At the PBE+U level, NaFeF3 (#63) shows a cell volume of 248.2 Å³, a number of formula units Z of 4 and a volume per atom of 12.41 Å³.

At the PET-OMAD-S (machine-learned potential) level, InGa3PAs3 (#25) shows a cell volume of 186.8 Å³, a number of formula units Z of 1 and a volume per atom of 23.35 Å³.

At the GGA-PBEsol level, TaMoWAl (#139) shows a cell volume (Z = 4) of 255.4 Å³.

At the r2SCAN meta-GGA level, Co2Ni3Cu2 (Cm) shows a cell volume (Z = 2) of 151.9 Å³.

At the MACE-MPA-0 (machine-learned potential) level, Sr2PtCo3 (#166) shows a cell volume (hexagonal axes) of 325.5 Å³, a number of formula units Z of 3 and a volume per atom of 18.08 Å³.

According to GGA-PBEsol, ZrTa (#221) has a cell volume of 39.15 Å³, a number of formula units Z of 1 and a volume per atom of 19.58 Å³.

At the r2SCAN meta-GGA level, Ba2Ca2MgSi2N6 (#15) shows a cell volume of 796.6 Å³ and a number of atoms in the cell of 52.

At the r2SCAN+rVV10 level, hexagonal Gd2O2S (#164) shows a cell volume (5 atoms) of 84.90 Å³ and a volume per atom of 16.98 Å³.

According to EAM (force field), W3Mo (Cmmm) has a cell volume of 126.7 Å³, a number of atoms in the cell of 8 and a volume per atom of 15.84 Å³.

At the PBE+D3(BJ) level, ordered Ta0.5Nb0.5S2 (#164) shows a cell volume (12 atoms) of 220.8 Å³.

According to GGA-PBEsol, Ba3Ag2Sn2 (#12) has a cell volume of 474.8 Å³, a number of atoms in the cell of 14 and a volume per atom of 33.91 Å³.

According to GGA-PBEsol, CuAu-ordered Ga2AsP (#115) has a cell volume of 87.11 Å³ and a number of formula units Z of 1.

According to mBEEF, HfNbCS (#187) has a cell volume (Z = 2) of 112.0 Å³.

At the r2SCAN meta-GGA level, YInP2O8 (I-4m2) shows a cell volume (24 atoms) of 275.9 Å³.

According to GGA-PBEsol, L12 TiPd3 has a cell volume (Z = 1) of 57.84 Å³.

At the r2SCAN meta-GGA level, Sr5Au2 (C2/c) shows a cell volume (28 atoms) of 1100 Å³.

According to r2SCAN meta-GGA, PaO2(IO3) (#33) has a cell volume (Z = 4) of 471.0 Å³.

According to PET-OMAD-S (machine-learned potential), MgAu6Zn (#123) has a cell volume of 131.6 Å³ and a number of formula units Z of 1.

At the PBEsol+U level, Au2HgSiTe4 (I-42m) shows a cell volume (16 atoms) of 484.0 Å³ and a volume per atom of 30.25 Å³.

At the DFT-LDA level, ordered CdTe0.25S0.75 (#215) shows a cell volume of 209.1 Å³ and a number of atoms in the cell of 8.

According to PET-OMat-S+D3(BJ) (machine-learned potential), Bi2S2Te (C2/m) has a cell volume (Z = 2) of 280.1 Å³.

At the GGA-PBEsol level, Pb2LaNbO6 (Fm-3m) shows a cell volume (Z = 4) of 630.1 Å³.

At the GGA-PBEsol level, La6BiSbO6 (Cm) shows a cell volume of 606.3 Å³, a number of atoms in the cell of 28 and a volume per atom of 21.65 Å³.

At the HSE06 hybrid DFT level, AlAs (#61) shows a cell volume of 385.4 Å³, a number of formula units Z of 8 and a volume per atom of 24.09 Å³.